DFT results

Al2 Ga2 La1 Y1 [P3̄m1] was studied in DFT-LDA, where its density of states within about 0.4 eV of the Fermi level equals 0.555 states/eV per atom.

K2ThF6 [P-62m] was studied in r2SCAN meta-GGA, where its vibrational free energy (50 K) equals 40 meV/atom, its vibrational free energy (100 K) equals 37 meV/atom, its vibrational free energy (200 K) equals 22 meV/atom, its vibrational free energy (298 K) equals -4 meV/atom, its vibrational free energy (600 K) equals -122 meV/atom and its vibrational free energy (1000 K) equals -338 meV/atom.

Within r2SCAN meta-GGA, Pt3Al [I4/mcm] (remark: metallic, and in good metals electrons carry most of the heat) is found to have a bulk over shear modulus of 3.19, a longitudinal sound speed of 4.45 km/s, a transverse sound speed of 2.09 km/s, a mean sound speed of 2.35 km/s, a Debye temperature of 286 K and a minimum lattice thermal conductivity of 0.80 W/(m K).

Ba6 O8 Po1 [Fm3̄m] was studied in r2SCAN meta-GGA, where its volume equals 21.5 Å³ per atom.

Within r2SCAN+U, Ba1 Co2 F8 Zn1 [P1̄] is found to have a field gradient Vzz (Ba) of 17.2 ×10²¹ V/m², a field gradient's asymmetry (Ba) of 0.80, a quadrupole coupling size (Ba) of 98.1 MHz, a highest NQR line (Ba) of 54.0 MHz, a field gradient Vzz (Zn) of 3.79 ×10²¹ V/m² and a field gradient's asymmetry (Zn) of 0.86.

Within r2SCAN+rVV10, Bi1 Te3 Y1 [R3m] is found to have a bulk modulus of 30 GPa.

Se4 Sn1 Ta2 [Imm2] (+3.6% biaxial strain parallel to (100)) was studied in r2SCAN meta-GGA, where its volume equals 25.5 Å³ per atom.

Within HSE06 hybrid DFT, Zr on Y's site next to a vacancy of Y in cubic Y2O3 [Ia-3] (remark: the host may rearrange around Zr_Y–v_Y(+1)) is found to have a metastable transition level above valence band (+1/0) of 1.86 eV and a metastable transition level below conduction band (+1/0) of 3.80 eV.

YPd2Ga [Pnma] was studied in r2SCAN meta-GGA, where its bulk modulus equals 119 GPa.

Within DFT (PBEsol), rock salt LaS [Fm3̄m] (remark: without LO-TO splitting) is found to have a highest zone-center phonon frequency of 268 cm⁻¹.

Ba1 Cu3 O4 [Cmmm] was studied in DFT-LDA, where its net magnetic moment equals 0.00 μB per atom.

Within r2SCAN meta-GGA, Ir1 K4 O5 [I4] is found to have a field gradient Vzz (K) of -3.01 ×10²¹ V/m², a field gradient's asymmetry (K) of 0.89, a quadrupole coupling size (K) of 4.39 MHz and a highest NQR line (K) of 2.47 MHz.